Computed values

r2SCAN+rVV10 with HSE06 band edges gives a substitutional strontium impurity at the potassium site (SrK) in antifluorite potassium telluride a donor level (+/0) above Ev of 2.85 eV and a donor level (+/0) below Ec of 0.14 eV.
r²SCAN gives triclinic Pb₃P₄O₁₃ (No. 2) a hole effective mass at 15° from [011] of 2.6 m0, a hole effective mass at 24° from [110] of 4.6 m0 and a hole mass 23° off the bc-plane normal of 12 m0.
r²SCAN gives triclinic AgGe₁₂Si₁₆As₃ (No. 1) a heat of formation of 0.06 eV atom⁻¹.
r²SCAN gives monoclinic Sn₂Au₃Ag₄ (No. 12) an Ag 4d partial density of states at the Fermi level per eV per Ag atom of 0.043, an Au 5d partial density of states at the Fermi level per eV per Au atom of 0.074, a Sn 5s partial density of states at the Fermi level per eV per Sn atom of 0.098 and a Sn 5p partial density of states at the Fermi level per eV per Sn atom of 0.47.
r2SCAN+U shifted to the HSE06 gap gives monoclinic ULiF₄ (No. 15) a refractive index in the long-wavelength limit of 1.60, an optical permittivity ε_opt of 2.57, a real refractive index (589 nm) of 1.63, a long-wavelength Δn of 0.051, a birefringence (λ = 589 nm) of 0.072 and an Abbe number Vd of 20.
r²SCAN predicts that monoclinic Cr₂V₄C₃S₃ (No. 15) has an ωp of 0.54 eV, a vF,rms of 1.22 ×10⁵ m/s, a product of resistivity and mean free path of 275 ×10⁻¹⁶ Ω m², a lowest Drude plasma frequency of 0.50 eV, a maximum plasma energy ħω_p of 0.58 eV and a ρλ product along the best axis of 243 ×10⁻¹⁶ Ω m².
HSE predicts that Cd5Ir6Al (Immm) has an atomic volume of 16.0 Å3/atom.
DEVSIM, from AMSET on HSE06's bands gives rhombohedral Sc₂CI₂ (No. 166) (remark: with a gap too narrow to bar tunnelling) a nFET on-current Ion of 496 μA/μm.
r²SCAN predicts that tetragonal Sc₂YSiC (No. 123) has a worst-axis ρ0λ of 21.4 ×10⁻¹⁶ Ω m².
r²SCAN gives tetragonal Sn₄GaNi₃Y₂ (No. 115) a NN Ni–Sn separation of 2.45 Å, a NN Ga–Sn separation of 2.65 Å and a NN Y–Ni separation of 3.22 Å.
r²SCAN predicts that hexagonal ZnV₄GeC₂ (No. 187) has an interband imaginary permittivity ε″ at 3 eV of 15 and an interband imaginary permittivity ε″ at 5 eV of 13.
r²SCAN gives orthorhombic ZnSiN2 (Pna21) an electron effective mass of 0.35 m0.
HSE predicts that an oxygen-on-fluorine antisite (OF) in monoclinic Ti₄Ba₂O₉F₂ (No. 12) has a donor level (+/0) above Ev of 0.63 eV, a donor level (+/0) below Ec of 3.49 eV, an acceptor level (0/−) above Ev of 1.27 eV and an acceptor level (0/−) below Ec of 2.84 eV.
r²SCAN predicts that a substitutional cesium impurity at the barium site (CsBa) (10-fold site) in hexagonal Ba₄OBr₆ (No. 186) (1/16 substitution) has a total spin moment per cell of 1 μ_B and a maximum local spin moment of 0.889 μ_B.
r²SCAN predicts that monoclinic TcAcSrN₄ (No. 11) has a Bader volume averaged over Sr sites of 19.0 Å3, a Bader volume averaged over Ac sites of 22.4 Å3, a Bader volume averaged over Tc sites of 11.6 Å3 and a Bader volume averaged over N sites of 18.4 Å3.
HSE gives TiNb2Ni3Cu3Al3 (Imm2) a calculated energy gap of 0.00 eV.
r2SCAN+rVV10 gives monoclinic SnIn₂MgN₄ (No. 7) a calculated minimum direct band gap of 0.84 eV.
r²SCAN predicts that Ti4InSnN2 (P-6m2) has a CIELAB lightness L* of 78, a CIELAB a* of -1, a CIELAB b* of 6 and a chroma (C*ab) of 6.
r²SCAN gives orthorhombic barium orthogermanate (No. 62) a Ba-projected mean phonon frequency of 96 cm⁻¹, a Ge-projected mean phonon frequency of 287 cm⁻¹ and an O-projected mean phonon frequency of 388 cm⁻¹.
r2SCAN+rVV10 predicts that monoclinic ZnY₆Te₅ (No. 12) has a volume-normalized absorption cross section of a small nanosphere in water (400–700 nm) of 17 μm²/μm³ and a volume-normalized absorption cross section of a small nanosphere in water (700–1350 nm) of 12 μm²/μm³.
GGA-PBEsol predicts that the (001) surface of SbVO4 (P21/c) (7.7 Å film) (remark: not the ground state) has an E_vac − EF of 5.01 eV.
GGA-PBEsol gives a substitutional carbon impurity at the nitrogen site (CN) in tetragonal BZrN₂Cl (No. 119) (1/10 substitution) a calculated E_LUMO − E_HOMO of 0.569 eV.
HSE06+SOC predicts that monoclinic Y₂CaTe₄ (No. 10) has an undoped electrical conductivity over relaxation time at 600 K of 0.00056 ×10¹⁸ per Ω m s and an undoped electrical conductivity over relaxation time at 900 K of 0.021 ×10¹⁸ per Ω m s.
AMSET without the carriers' screening of phonons (r2SCAN's bands fitted to HSE06's, with spin-orbit coupling) predicts that Na2MgSi (P63/mmc) (temperature: 600, bands: hse06, carriers: holes, doping: 19) has an AMSET hole drift mobility at T = 600 K of 28 cm2/V·s, a second-best-axis μp at 600 K computed with AMSET of 41 cm2/V·s, a Fröhlich scattering fraction for holes in the impurity-free crystal at 600 K of 80 %, an intrinsic hole–polar-phonon scattering rate at 600 K of 80.2 per ps, a μp from AMSET at 600 K and 10¹⁹ holes/cm³ of 25 cm2/V·s and an AMSET electrical conductivity at 600 K for a hole concentration of 10¹⁹ cm⁻³ of 60 S/cm.
r²SCAN gives rhombohedral CuCo₈Zr₃ (No. 160) an ωp of 2.53 eV, a vF,rms of 1.84 ×10⁵ m/s, a product of resistivity and mean free path of 17.4 ×10⁻¹⁶ Ω m², a lowest Drude plasma frequency of 2.36 eV, a maximum plasma energy ħω_p of 2.61 eV and a ρλ product along the best axis of 17.1 ×10⁻¹⁶ Ω m².
vdW-DF3-opt1 predicts that NiAs-type niobium monosulfide has a lowest Γ-point phonon frequency excluding acoustic modes (imaginary reported as negative) of 151.0 cm⁻¹.
HSE predicts that monoclinic MgCuAs₂O₇ (No. 14) has a magnitude of the largest Cu magnetic moment within atomic spheres of 0.78 μ_B.
r²SCAN gives BaCaRu2O6 (Pmn21) (at 2.5 GPa) an a of 7.815 Å, a unit-cell edge length b of 5.559 Å, a unit-cell edge length c of 5.532 Å, a mass density of 6.570 g/cc, a mean distance to the closest neighbouring atom of 2.079 Å and a smallest first-neighbour distance of barium of 2.539 Å.
GGA-PBEsol predicts that a neutral vacant hafnium site (VHf) (next to 4 Fe and 4 Mn) in tetragonal Fe₃MnHf₄ (No. 123) (32-atom supercell) has an average outward breathing displacement of the defect's nearest neighbours of 0.018 Å and a largest host-atom relaxation distance of 0.201 Å.
r²SCAN gives triclinic Cr₂AlGa₂La₃O₁₂ (No. 1) a shear modulus of 94 GPa and an elastic modulus of 241 GPa.
r²SCAN predicts that tetragonal Ga₂Ir₂Ca (No. 139) has a Ca 3d partial density of states at the Fermi level per eV per Ca atom of 0.14, an Ir 5d partial density of states at the Fermi level per eV per Ir atom of 0.19, a Ga 4s partial density of states at the Fermi level per eV per Ga atom of 0.027 and a Ga 4p partial density of states at the Fermi level per eV per Ga atom of 0.25.
r2SCAN+rVV10 predicts that YSnOS2 (P4/nmm) has a shear modulus of 32.9 GPa, an elastic modulus of 84.3 GPa, a lateral contraction ratio ν of 0.28, a mass density of 4.78 g/cc, a bulk modulus B of 54.4 GPa and a Ranganathan–Ostoja-Starzewski anisotropy index of 2.0.